r2SCAN gives LaYRu2Si4 in #6 an average Bader charge of La of 1.46 e, an average Bader charge of Y of 1.70 e, an average Bader charge of Ru of -1.29 e and an average Bader charge of Si of -0.14 e.